| crystal | space group | functional | remark | result |
|---|---|---|---|---|
| K6MnF8 | Fm-3m | r2SCAN+U | - | cell volume V (60 atoms) 1150 Å³ |
| Bi2O2S | Pnnm | r2SCAN+D4 | - | unit cell volume (Z = 2) 177.3 Å³ |
| AlGaN2 | P3m1 | DFT-r2SCAN | - | cell volume 105.9 Å³; number of formula units Z 3 |
| InGaAl2S6 | R3 | DFT-r2SCAN | - | unit cell volume (hexagonal axes, 30 atoms) 557.7 Å³; volume per atom 18.59 Å³ |
| Cs12ScIr3F28 | Immm | DFT-r2SCAN | - | cell volume V 1831 Å³; number of atoms in the cell 88; volume per atom 20.81 Å³ |
| Zr2Ta2Ge3 | C2/m | PET-OMAD-S (machine-learned potential) | - | volume of the conventional unit cell 250.1 Å³; number of formula units Z 2 |
| MnPd4 | P-1 | PET-OMat-S (machine-learned potential) | - | unit cell volume (Z = 1) 76.02 Å³; volume per atom 15.20 Å³ |
| Nb2Pt | P4/nmm | DFT-PBEsol | - | unit-cell volume 100.9 Å³; number of formula units Z 2 |
| TiAg3Se4 | P-43m | DFT-r2SCAN | - | cell volume 239.4 Å³; number of formula units Z 1 |
| CuTiCl6 | P2_1 | r2SCAN+U | - | cell volume 484.6 Å³; number of formula units Z 2 |
| Pt3Cd3Al2 | Pmm2 | DFT-PBE | - | conventional cell volume 146.8 Å³; number of atoms in the cell 8; volume per atom 18.36 Å³ |
| Ta2WMo | Fm-3m | EAM (force field) | - | volume of the conventional unit cell (16 atoms) 268.2 Å³; volume per atom 16.76 Å³ |
| Fe2Co4InAl | R-3m | DFT-PBE | - | unit-cell volume (hexagonal axes) 299.1 Å³; number of formula units Z 3; volume per atom 12.46 Å³ |
| Mg3SiO | Imma | MACE-MPA-0 (machine-learned potential) | doubtful | cell volume (Z = 4) 308.8 Å³ |
| In3Al2N2P3 | R3m | DFT-r2SCAN | - | unit cell volume (hexagonal axes) 578.4 Å³; number of atoms in the cell 30; volume per atom 19.28 Å³ |
| Sn2NF4I | Pmmm | PET-MAD-S 1.6 (machine-learned potential) | - | cell volume (Z = 1) 182.2 Å³; volume per atom 22.77 Å³ |